DFT results

Formula	Space group	System	Theory	Photodiode bandwidth [GHz]	Quantum efficiency at 580 nm [%]	Bandwidth-efficiency product [GHz]	Saturation current density [A/cm²]
GaGeAsSe	No. 186	wavelength: 580, thickness: 500, diameter: 5, bias: 0, gap: HSE06, bands: semilocal	a photodiode's simulation (drift-diffusion, with HSE06's gap and AMSET on r2SCAN's bands)	38.08	52	19.73	6489.1